Zr₈In₄Cd₃Ga (space group I4/mmm) by r2SCAN => cell volume V (32 atoms) 681.8 Å³
Cd₈STe₇ (space group Pmmm) by optB88-vdW => unit cell volume 446.9 Å³, number of formula units Z 1
Ga₃As₂Sb (space group Cm) by LDA => unit cell volume (24 atoms) 582.6 Å³
InAl4PAs4 (space group R3m) by r2SCAN => cell volume (hexagonal axes, 30 atoms) 702.1 Å³, volume per atom 23.40 Å³
MgLaCuGa₂ (space group I4̄m2) by r2SCAN => cell volume V (Z = 2) 204.3 Å³, volume per atom 20.43 Å³
Zr₂Rh₄CoNi (space group Cmmm) by PBEsol => volume of the conventional unit cell 226.2 Å³, number of atoms in the cell 16
Al₄N₂PAs (space group P3m1) by PBEsol => conventional cell volume 123.5 Å³, number of formula units Z 1
GeSnO4 (space group Cmmm) by PBEsol => unit cell volume 129.5 Å³, number of formula units Z 2
CaMg₂N₂ (space group P3̄m1) by PBEsol => volume of the unit cell (Z = 1) 65.12 Å³
PdAg2I6 (space group P-31m) by WC => unit cell volume (Z = 1) 277.3 Å³
Hf10C6As5 (space group P2/m) by r2SCAN => cell volume 668.6 Å³, number of formula units Z 2, volume per atom 15.92 Å³
scheelite-type LuPO₄ by r2SCAN => unit cell volume 249.6 Å³, number of atoms in the cell 24, volume per atom 10.40 Å³
RaFeO₃ (space group P4/mbm) by r2SCAN => unit-cell volume (10 atoms) 133.5 Å³, volume per atom 13.35 Å³
In₂TeS (space group Cm) by rev-vdW-DF2 => cell volume V 251.3 Å³, number of formula units Z 2
Pb₂₆BeS₂₇ (space group R3m) by r2SCAN => cell volume V (hexagonal axes) 4314 Å³, number of formula units Z 3
Li₉SrCd₃ (space group C2/m) by r2SCAN => conventional cell volume 575.1 Å³, number of atoms in the cell 26
AsTeSe (space group C2/m) by rev-vdW-DF2 => cell volume V 672.2 Å³, number of formula units Z 8
Ir₂CoNiAl₄ (space group P4mm) by PET-OMat-S (machine-learned potential) => unit cell volume (Z = 1) 102.5 Å³
SiGe (space group P3m1) by Tersoff (force field) => volume of the unit cell 170.2 Å³, number of formula units Z 4, volume per atom 21.28 Å³
Ca₂Pt₂Pb (space group C2/c) by r2SCAN => unit cell volume (Z = 4) 463.0 Å³, volume per atom 23.15 Å³
AgCuZnSiS4 (space group I-4) by SOGGA11 => volume of the unit cell (Z = 2) 315.0 Å³
CaLaY₂Te₄ (space group Cmmm) by PET-OMat-S (machine-learned potential) => unit cell volume 497.0 Å³, number of atoms in the cell 16
Ga₃Al₃P₅As (space group P3m1) by GFN1-xTB (tight binding) => unit cell volume (12 atoms) 264.3 Å³
La₂Ag₃Zn (space group Cm) by r2SCAN => unit cell volume (Z = 2) 285.3 Å³
HfTiZnCu (space group P4mm) by PBEsol => volume of the unit cell (4 atoms) 62.86 Å³, volume per atom 15.71 Å³
CaB₂C₂ (space group P4/mbm) by HSE06 => unit cell volume 107.0 Å³, number of atoms in the cell 10
Sc6CoIr3Sn2 (space group I4mm) by SevenNet-0 (machine-learned potential) => unit cell volume (Z = 2) 451.3 Å³
low-temperature GeS₂ (space group Fdd2) by BEEF-vdW => unit cell volume (72 atoms) 2007 Å³
SrAg₄SnO₄ (space group C2) by PBE => cell volume V 365.7 Å³, number of formula units Z 2
cubic perovskite PbSnO3 (space group Pm-3m) by SevenNet-l3i5 (machine-learned potential) => cell volume V 70.23 Å³, number of atoms in the cell 5
AlCu2InO4 (space group P-3m1) by MACE-MPA-0 (machine-learned potential) => conventional cell volume 98.16 Å³, number of formula units Z 1, volume per atom 12.27 Å³
rock-salt ZrC by r²SCAN+rVV10 => cell volume V 104.0 Å³, number of atoms in the cell 8